Calculated properties

r²SCAN+SOC run on Ag₂SnSe₂S in Cmc2₁, orthorhombic (remark: The undoped crystal's own electrons and holes change the coefficient by 10 μV/K or more up to 10¹⁸ per cm³ at 300 K, up to 10¹⁹ at 600 K and up to 10²⁰ at 900 K, and the second set's often at heavier doping and lower temperature too. Those values, of which some even have their sign reversed, hang on the gap, and on giving electrons and holes the same relaxation time. r2SCAN usually makes a gap too narrow. HSE06 gives these bands a gap of 0.80 eV) finished: undoped conductivity σ along lattice vector a divided by scattering time τ at 300 K = 0.012 ×10¹⁸ per Ω m s, undoped conductivity σ along lattice vector a divided by scattering time τ at 600 K = 0.31 ×10¹⁸ per Ω m s, undoped conductivity σ along lattice vector a divided by scattering time τ at 900 K = 1.1 ×10¹⁸ per Ω m s, intrinsic σ/τ along b at 300 K = 0.016 ×10¹⁸ per Ω m s, intrinsic σ/τ along b at 600 K = 0.41 ×10¹⁸ per Ω m s, intrinsic σ/τ along b at 900 K = 1.4 ×10¹⁸ per Ω m s